Calculated properties

r²SCAN+rVV10 gives HfBi intermetallic (space group No. 59) a d_NN(Hf–Bi) of 3.04 Å.

r²SCAN gives Ni4Cu4Zn intermetallic (space group No. 139) a smallest nickel–nickel separation d_min of 2.41 Å, a d_NN(Ni–Cu) of 2.47 Å and a d_NN(Cu–Zn) of 2.53 Å.

r²SCAN+rVV10 predicts that C10H40Mn2N10S6Sn2 (space group No. 2) has a d_NN(N–H) of 1.02 Å, a d_NN(H–C) of 1.09 Å, a d_NN(N–Mn) of 2.26 Å and a d_NN(Sn–S) of 2.35 Å.

r²SCAN predicts that Sc2RuAl3 intermetallic (space group No. 166) has a d_NN(Ru–Al) of 2.62 Å and a d_NN(Sc–Al) of 3.04 Å.

r²SCAN predicts that RbPuO5As (space group No. 15) has a d_NN(As–O) of 1.69 Å, a d_NN(Pu–O) of 2.08 Å and a d_NN(Rb–O) of 2.74 Å.

r²SCAN gives FePd4Cu3 intermetallic (space group No. 12) a d_NN(Fe–Pd) of 2.59 Å and a d_NN(Pd–Cu) of 2.59 Å.

r²SCAN+rVV10 gives NpH2F4 (space group No. 10) a smallest hydrogen–hydrogen separation d_min of 0.74 Å and a d_NN(Np–F) of 2.20 Å.

r²SCAN predicts that vanadium nickel boride (V3Ni20B6) (space group No. 225) has a d_NN(Ni–B) of 2.04 Å and a d_NN(V–Ni) of 2.36 Å.